monoclinic O4 Pt1 S1 [Cc, No. 9] by r2SCAN+rVV10 shifted to the HSE06 gap → direct optical absorption onset E_onset at 1 μm⁻¹ 3.90 eV, calculated blueshift of the absorption onset from the bandgap 0.29 eV, direct optical absorption onset E_onset at 10 μm⁻¹ 4.38 eV, direct optical absorption coefficient α at λ = 589 nm 0.00 per μm, ideal PCE at 0.5 μm absorber thickness (direct transitions only) 0.2 %
monoclinic Br4 I1 Na1 U1 [C2/m, No. 12] by r2SCAN+U shifted to the HSE06 gap → direct optical absorption onset E_onset at 1 μm⁻¹ 3.16 eV, calculated blueshift of the absorption onset from the bandgap 0.25 eV, direct optical absorption onset E_onset at 10 μm⁻¹ 4.53 eV, direct optical absorption coefficient α at λ = 589 nm 0.00 per μm, ideal PCE at 0.5 μm absorber thickness (direct transitions only) 2.8 %
trigonal As2 Cs3 La1 O8 [P-3m1, No. 164] by r2SCAN shifted to the HSE06 gap → direct optical absorption onset E_onset at 1 μm⁻¹ 6.60 eV, calculated blueshift of the absorption onset from the bandgap 0.71 eV, direct optical absorption onset E_onset at 10 μm⁻¹ 6.79 eV, direct optical absorption coefficient α at λ = 589 nm 0.00 per μm, ideal PCE at 0.5 μm absorber thickness (direct transitions only) 0.0 %
rhombohedral F12 Ga3 K2 Tl1 [R-3m, No. 166] by r2SCAN shifted to the HSE06 gap → direct optical absorption onset E_onset at 1 μm⁻¹ 6.01 eV, calculated blueshift of the absorption onset from the bandgap 0.16 eV, direct optical absorption onset E_onset at 10 μm⁻¹ 6.13 eV, direct optical absorption coefficient α at λ = 589 nm 0.00 per μm, ideal PCE at 0.5 μm absorber thickness (direct transitions only) 0.0 %